Simulation summary

Within HSE06, PdGa (Pm-3m) is found to have a volume of the unit cell (2 atoms) of 29.35 Å³.
orthorhombic ZnSb (Pbca, no. 61) was studied in r²SCAN, where its volume of the unit cell (Z = 8) equals 391.2 Å³.
ScLu3C2F4 (Cm, no. 8) was studied in PBEsol (remark: doubtful: two programs disagree under PBEsol), where its volume of the unit cell (20 atoms) equals 312.0 Å³.
AlAuSe2 (I-42d, no. 122) was studied in LDA, where its volume of the unit cell equals 373.0 Å³ and its number of formula units Z equals 4.
Within r²SCAN, MnPt (Pm-3m, no. 221) (remark: not the ground state) is found to have a volume of the unit cell of 30.12 Å³ and a number of atoms in the cell of 2.
Within r²SCAN, rhombohedral Ti2CuS4 is found to have a volume of the unit cell (hexagonal axes, Z = 12) of 1482 Å³ and a volume per atom of 17.64 Å³.
AlPdMg4 (I422, no. 97) was studied in LDA, where its volume of the unit cell equals 224.7 Å³ and its number of atoms in the cell equals 12.
Mg3Cd5S7Te (Cm, no. 8) was studied in MACE-MPA-0 (machine-learned potential), where its volume of the unit cell equals 841.4 Å³, its number of formula units Z equals 2 and its volume per atom equals 26.29 Å³.
Ni3CoAg4O8 (C2/m, no. 12) was studied in PBE+U, where its volume of the unit cell equals 351.7 Å³ and its number of formula units Z equals 2.
Within PBEsol, Ga6S2OSe6 (Imm2) is found to have a volume of the unit cell (30 atoms) of 694.1 Å³.
Within r2SCAN+rVV10, SnSe (R3m, no. 160) is found to have a volume of the unit cell (hexagonal axes) of 162.1 Å³ and a number of formula units Z of 3.
Mn2HfP2 (I4/mmm, no. 139) was studied in PBEsol, where its volume of the unit cell (10 atoms) equals 128.3 Å³ and its volume per atom equals 12.83 Å³.
Within r2SCAN+rVV10, BiSnCdAuSr2 (P3m1, no. 156) is found to have a volume of the unit cell of 170.0 Å³, a number of atoms in the cell of 6 and a volume per atom of 28.33 Å³.
Ni7PtCuFe3 (Pmmm, no. 47) was studied in BEEF-vdW, where its volume of the unit cell (Z = 1) equals 142.3 Å³ and its volume per atom equals 11.86 Å³.
Rh2Ni3Y (P6/mmm, no. 191) was studied in rSCAN (remark: doubtful), where its volume of the unit cell equals 88.26 Å³ and its number of atoms in the cell equals 6.
Within r²SCAN, IrRhSrGe2 (P4/nmm, no. 129) is found to have a volume of the unit cell of 187.8 Å³ and a number of formula units Z of 2.